DFT results

When orthorhombic Sr2MnS3 (space group Pnma) (at 300 kelvin) is calculated with r2SCAN, the κ_lat (a axis) is 1.9 W m⁻¹ K⁻¹, the κ_ph ∥ b is 3.0 W m⁻¹ K⁻¹ and the lattice thermal conductivity along the c axis is 1.4 W m⁻¹ K⁻¹.
When SrBiAsO6 (space group P312) (-1.2% biaxial strain in the (0001) plane) is calculated with PBEsol, the lowest optical-branch frequency at the BZ center (negative for an imaginary mode) is 104.5 1/cm.
When dysprosium aluminate perovskite is calculated with HSE06 (remark: 4f levels left out), the computed minimum direct band gap is 7.46 eV and the computed band-gap energy (incl. SOC) is 7.39 eV.
When monoclinic LiEu2Fe2N3 (space group C2/c) is calculated with HSE06, the computed band-gap energy is 0.5 eV.
We ran r²SCAN+rVV10 on C18H12N6NiS4 (space group P-1) and found that its bulk elastic modulus is 16 GPa.
When tetragonal CaPd2PSi (space group I4mm) is calculated with MACE-MPA-0 (machine-learned potential) (remark: without LO-TO splitting), the highest-frequency Γ mode without LO–TO splitting is 380 1/cm.
When tetragonal CaAu2Zn2 (space group I4/mmm) is calculated with r2SCAN, the 5d orbital population per Au atom (occupied states) is 9.8, the occupied Au 5d band centre relative to E_F is -4.79 eV, the 3d orbital population per Zn atom (occupied states) is 10 and the occupied Zn 3d band centre relative to E_F is -7.58 eV.
We ran r²SCAN+U on Sr2FeNpO6 (space group P21/c) and found that its electron DOS effective mass is 5.1 m₀, its conduction-band effective DOS at 300 K is 2.9e+20 per cm³, its spacing of the two lowest conduction bands in the spin channel of the CBM is 0.00 eV, its energy of the opposite-spin conduction band minimum above the CBM is 0.09 eV, its effective mass of holes is 3.4 m₀ and its valence-band density-of-states effective mass is 4.9 m₀.
We ran r²SCAN+U+rVV10 on tetragonal Cs2MnI2Br4 (space group I4/mmm) and found that its ab-plane hole mass is 1.4 m₀ and its effective mass of holes in the c direction is 0.63 m₀.
When hexagonal Sc6IrGe2 (space group P-62m) is calculated with r2SCAN, the imaginary part of the dielectric constant due to interband transitions at 0.5 eV is 32, the imaginary part of the dielectric constant due to interband transitions at 0.75 eV is 35, the imaginary part of the dielectric constant due to interband transitions at 1 eV is 37, the imaginary part of the dielectric constant due to interband transitions at 1.25 eV is 32, the imaginary part of the dielectric constant due to interband transitions at 1.5 eV is 22 and the imaginary part of the dielectric constant due to interband transitions at 2 eV is 12.
When triclinic Zn3Si4O10(OH)2 (space group P-1) is calculated with r²SCAN+rVV10, the convex hull distance ΔE_hull is 0.0 meV/atom, the cohesive energy E_c is 5.40 eV atom⁻¹ and the crystallographic density D_x is 3.71 g/cm³.
We ran HSE06 on a Zn monovacancy next to N on the Te site (VZn–NTe) in zinc telluride (ZnTe) (remark: N_Te–v_Zn can rearrange into a lower defect) and found that its binding energy E_b for N_Te (q = -1) + V_Zn (q = 0) + h⁺ → (N_Te-V_Zn) (q = 0) (> 0 is attractive) is 0.34 eV, its binding energy E_b for N_Te (q = -1) + V_Zn (q = 0) → (N_Te-V_Zn) (q = -1) (> 0 is attractive) is 0.00 eV, its binding energy E_b for N_Te (q = -1) + V_Zn (q = -1) → (N_Te-V_Zn) (q = -2) (> 0 is attractive) is -0.14 eV and its binding energy E_b for N_Te (q = -1) + V_Zn (q = -2) → (N_Te-V_Zn) (q = -3) (> 0 is attractive) is -1.21 eV.